Calculated properties

Within r²SCAN, ScPd4In3 (Im-3m) is found to have a total magnetic moment of 0.00 μB per formula unit. Within r²SCAN, NaCdIn2Sn (P4/nmm) is found to have a total magnetic moment of 0.00 μB per formula unit. Y2FeOs3 (R-3m) was studied in r²SCAN, where its total magnetic moment equals 2.31 μB per formula unit. ZrCoGe (Pnma) was studied in r²SCAN, where its total magnetic moment equals 0.00 μB per formula unit. Within GGA-PBE, KClO3 (R3m) is found to have a total magnetic moment of 0.00 μB per formula unit. Ta4AsSe (P4mm) was studied in r²SCAN+rVV10, where its total magnetic moment equals 0.00 μB per formula unit. SnONH (C2/m) was studied in HSE06+D3, where its total magnetic moment equals 0.00 μB per formula unit. Within r²SCAN+D4, HgI2 (Cmc21) is found to have a total magnetic moment of 0.00 μB per formula unit. Within r²SCAN+rVV10, Na3WO3F3 (R3) is found to have a total magnetic moment of 0.00 μB per formula unit. Within r²SCAN+rVV10, Rb3Ce2YTe6 (C2/m) is found to have a total magnetic moment of 0.00 μB per formula unit. Within GGA-PBE, Sc2Zr3Si4 (P21/c) is found to have a total magnetic moment of 0.00 μB per formula unit. PbCrPuO6 (P-31c) was studied in r²SCAN+U, where its total magnetic moment equals 4.00 μB per formula unit.